Crystal & Symmetry & Functional & Result \\
\hline
Zr$_{3}$RhN & Cmcm & DFT-r2SCAN & conventional cell volume (20 atoms) 337.0 Å³ \\
Mg$_{2}$Pd$_{8}$Ag & C2/m & DFT-r2SCAN & conventional cell volume (Z = 2) 337.3 Å³; volume per atom 15.33 Å³ \\